compound	space group	functional	volume of the unit cell [Å³]	number of atoms in the cell
Cu4NaS4	P-3m1, No. 164	DFT-r2SCAN	150.9	9